Simulation summary

When TiMn₂B₆ in R3̄m, rhombohedral is calculated with revPBE (remark: another spin order may be lower), the magnetic moment per formula unit is 4.53 μB. We ran PBE on Zr₄Ir₇As₆ in Im3̄m, cubic and found that its total magnetization is 0.00 μB per formula unit. We ran r2SCAN+rVV10 on Hg₅GaP₂O in P2₁/c, monoclinic and found that its total spin moment per formula unit is 0.00 μB. When Fe3In in Pm-3m is calculated with r2SCAN, the total spin moment per formula unit is 7.74 μB. When tetragonal Ruddlesden-Popper Sr₃Hf₂O₇ is calculated with r2SCANh, the net magnetic moment is 0.00 μB/formula unit. When VBiO₃ in Pm3̄m, cubic is calculated with r2SCAN (remark: not the ground state), the magnetic moment is 1.82 μB per formula unit. We ran r2SCAN on Sc₆Cu₂Sn in Immm, orthorhombic and found that its total magnetic moment per formula unit is 0.34 μB. We ran r2SCAN on Ca3AlAs3 in Cmce and found that its total spin moment is 0.00 μB per formula unit. We ran r2SCAN+rVV10 on SrPd₂Si₂ in I4/mmm, tetragonal and found that its net magnetic moment is 0.00 μB/formula unit. We ran r2SCAN on Pt₃Ag₃Ga in P6̄m2, hexagonal and found that its total spin moment per formula unit is 0.00 μB. We ran r2SCAN+U on Fe5(PO4)4 in P-1 (remark: the magnetic order is undecided) and found that its magnetic moment per formula unit is 4.0 μB. When RaS·8H₂O in P4, tetragonal is calculated with r2SCAN+rVV10, the net magnetisation per formula unit is 0.00 μ_B.